DFT results

| crystal | space group | case | theory | remark | result |
|---|---|---|---|---|---|
| orthorhombic BaBi<sub>2</sub>Se<sub>4</sub> | Cmcm, no. 63 | - | r2SCAN+SOC | The undoped crystal's own electrons and holes change the coefficient by 10 μV/K or more up to 10¹⁹ per cm³ at 600 K and up to 10²⁰ at 900 K, and the second set's often at heavier doping and lower temperature too. Those values, of which some even have their sign reversed, hang on the gap, and on giving electrons and holes the same relaxation time. r2SCAN usually makes a gap too narrow. HSE06 gives these bands a gap of 0.38 eV | thermoelectric power of the undoped crystal at room temperature -252 μV K⁻¹; thermoelectric power of the undoped crystal at 600 K -147 μV K⁻¹; thermoelectric power of the undoped crystal at 900 K -122 μV K⁻¹ |
| orthorhombic W<sub>2</sub>C(101) contact on tetragonal AgAlTe<sub>2</sub>(101) | - | - | r2SCAN+rVV10 with HSE06 band edges | this method failed a lab check: a barrier's change between two metals on one substrate | n-type barrier height 1.40 eV; p-type barrier height 0.56 eV |
| hexagonal Nd<sub>3</sub>CuSiS<sub>7</sub> | P6<sub>3</sub>, no. 173 | - | DFT (r2SCAN) | - | frequency of the highest phonon mode 567 1/cm; highest longitudinal-optic mode frequency at the Brillouin zone centre 567 1/cm; centroid of the phonon DOS 218 1/cm; first-moment Debye temperature 418 K; width of the largest phonon bandgap 96 1/cm; energy of zero-point lattice vibrations 40.6 meV per atom |
| monoclinic tribarium tungstate (Ba<sub>3</sub>WO<sub>6</sub>) | C2/m, no. 12 | - | r2SCAN shifted to the HSE06 gap | - | threshold energy for direct absorption of 1 per micrometer 4.67 eV; calculated absorption onset relative to the band gap 0.63 eV; threshold energy for direct absorption of 10 per micrometer 5.01 eV; absorption coefficient at 589 nm from direct transitions 0.00 per μm; maximum theoretical PV efficiency for a 0.5-micrometer-thick absorber (direct absorption only) 0.0 % |
| tetragonal Ca<sub>2</sub>Rh<sub>5</sub>GaB<sub>2</sub> | P4/mbm, no. 127 | - | DFT (r2SCAN) | - | CIELAB lightness 74; CIELAB a* -1; b* (CIELAB color) 8; C* value in CIELAB color space 8 |
| PrAsS | Pnma | - | hybrid DFT (HSE06) | 4f levels left out | calculated energy band gap 0.00 eV |
| amorphous B2O3 on SiGe3 | - | - | dielectric-dependent PBE0 | a learned potential made the glass; this method failed its lab check | calculated band-gap energy of the gate insulator 10.384 eV |
| rhombohedral Y<sub>3</sub>IrO<sub>6</sub> | R-3, no. 148 | Mg<sub>Y</sub> | r2SCAN with HSE06 band edges | further charges may be stable | zero-phonon transition energy for electron capture by the q = 0 defect 2.89 eV; Franck–Condon shift for electron capture at charge 0 0.72 eV; ⟨ħω⟩ (e⁻ capture, initial q = 0) 71 meV; lower-bound Huang-Rhys factor for capture of an electron by the defect with charge 0 10.2; configuration-coordinate crossing-point barrier for electron capture by the 0 charge state 1.61 eV; photoluminescence peak energy for radiative recombination of a conduction-band electron with the defect in charge state 0 2.16 eV |
| C5H18Cl3N5O3RuS | P21 | - | r2SCAN+rVV10 | - | mean Bader atomic volume of chlorine 31.8 Å3 |
| tetragonal MgRh<sub>4</sub>Zn<sub>2</sub>Al | P4/mmm, no. 123 | - | DFT (r2SCAN) | - | density of states at the Fermi level 0.37 per eV per atom |
| orthorhombic Sr<sub>3</sub>Al<sub>2</sub>SnSi | Imm2, no. 44 | - | DFT (r2SCAN) | - | CIELAB lightness 72; CIELAB a* -1; b* (CIELAB color) -1; C* value in CIELAB color space 2 |
| triclinic C<sub>13</sub>H<sub>14</sub>Cl<sub>2</sub>F<sub>6</sub>N<sub>3</sub>P | P-1, no. 2 | - | r2SCAN+rVV10 | - | energy above hull (E<sub>hull</sub>) 230 meV per atom; cohesive energy of the solid 4.67 eV atom⁻¹; D<sub>calc</sub> 1.81 g/cm³ |